DFT results

At the r2SCAN, from the optical spectrum level, Cr<sub>3</sub>GeC in Cmcm, #63 (wavelength: 532, thickness: 10) shows a free-carrier plasma energy of 2.35 eV.

At the r2SCAN+rVV10, from the optical spectrum level, Pd2BiTe in P-6m2 shows a free-carrier plasma energy of 5.30 eV.

At the r2SCAN, from the optical spectrum level, Pd2PtGa6 in P-3m1 shows a free-carrier plasma energy of 8.01 eV.

At the r2SCAN, from the optical spectrum level, NaLi<sub>2</sub>Cu<sub>2</sub>S<sub>3</sub> in R-3m, #166 shows a free-carrier plasma energy of 2.48 eV.

According to r2SCAN, from the optical spectrum, ScNbOs<sub>2</sub> in Fm-3m, #225 (wavelength: 633, thickness: 10) has a free-carrier plasma energy of 3.15 eV.

According to r2SCAN+rVV10, from the optical spectrum, BaCu6P2 in P4/mmm has a free-carrier plasma energy of 4.57 eV.

According to PBEsol, from the optical spectrum, BaPdAl in P4/nmm (wavelength: 633, thickness: 10) has a free-carrier plasma energy of 4.26 eV.

According to PBEsol, from the optical spectrum, W<sub>2</sub>BeB<sub>3</sub> in Pmm2, #25 (wavelength: 633, thickness: 10) has a free-carrier plasma energy of 6.80 eV.

At the PBEsol, from the optical spectrum level, Y<sub>3</sub>ZnC in Cmcm, #63 (wavelength: 532, thickness: 10) shows a free-carrier plasma energy of 2.37 eV.

According to r2SCAN+rVV10, from the optical spectrum, LiInI in Cmcm, #63 has a free-carrier plasma energy of 5.07 eV.

At the r2SCAN+rVV10, from the optical spectrum level, Cs<sub>4</sub>PtAu<sub>3</sub> in C2/m, #12 shows a free-carrier plasma energy of 3.13 eV.

According to r2SCAN, from the optical spectrum, NaLi5Sn2 in I41/amd has a free-carrier plasma energy of 5.11 eV.